When a cubic BN(100)/monoclinic BiVO4(010) heterostructure is calculated with r²SCAN+rVV10 with HSE06 band edges, the valence offset (film less substrate) is 0.23 eV and the conduction offset (film less substrate) is 2.88 eV. When an orthorhombic GeS(100)/cubic LiCl(100) heterostructure is calculated with r²SCAN+rVV10 with HSE06 band edges, the valence offset (film less substrate) is 2.59 eV and the conduction offset (film less substrate) is -3.61 eV. When a hexagonal ZnO(10-10)/orthorhombic Zn2SnO4(101) [spinel (111)] heterostructure is calculated with r²SCAN+rVV10 with HSE06 band edges, the valence offset (film less substrate) is 0.77 eV and the conduction offset (film less substrate) is 0.47 eV. When Pca21 CoAsS(010) on I4/mmm KrF2(101) is calculated with r²SCAN+rVV10 with HSE06 band edges, the valence offset (film less substrate) is 0.83 eV and the conduction offset (film less substrate) is -2.03 eV. We ran r²SCAN+rVV10 with HSE06 band edges on a trigonal Pr2O3(0001)/tetragonal CuInS2(101) heterostructure (remark: 4f levels left out) and found that its valence offset (film less substrate) is -1.63 eV and its conduction offset (film less substrate) is 2.38 eV. When a rhombohedral RbLaO2(0001)/cubic HfO2(111) heterostructure is calculated with r²SCAN+rVV10 with HSE06 band edges, the valence offset (film less substrate) is 4.25 eV and the conduction offset (film less substrate) is 3.56 eV. We ran r²SCAN+rVV10 with HSE06 band edges on P63mc CdSe(10-10) on Fm-3m Mg2Sn(111) and found that its valence offset (film less substrate) is -1.49 eV and its conduction offset (film less substrate) is -0.07 eV. We ran r²SCAN+rVV10 with HSE06 band edges on a cubic InP(110)/orthorhombic BaTiO3(010) heterostructure and found that its valence offset (film less substrate) is 3.05 eV and its conduction offset (film less substrate) is 0.92 eV. We ran r²SCAN+rVV10 with HSE06 band edges on a tetragonal MgF2(100)/cubic Ge(100) heterostructure and found that its valence offset (film less substrate) is -6.69 eV and its conduction offset (film less substrate) is 2.27 eV. We ran r²SCAN+rVV10 with HSE06 band edges on an orthorhombic CaPtO3(110)/tetragonal Ba2ZrS4(001) heterostructure and found that its valence offset (film less substrate) is 0.72 eV and its conduction offset (film less substrate) is 2.47 eV. When a tetragonal BaTe2(101)/cubic NaBr(110) heterostructure is calculated with r²SCAN+rVV10 with HSE06 band edges, the valence offset (film less substrate) is 2.33 eV and the conduction offset (film less substrate) is -1.93 eV. As measured, the interface of GaAs with SrTiO3 has a valence band offset of 2.5 eV (GaAs's edge is the higher, film, oxide grown by MBE, XPS) and a conduction band offset of 0.6 eV (in size, film, MBE oxide, XPS). We ran HSE on a cubic SrTiO3(100)/cubic GaAs(100) heterostructure, coincidence cell 2 (remark: this method missed its lab check) and found that its valence offset (film less substrate) is -2.59 eV and its conduction offset (film less substrate) is -0.61 eV.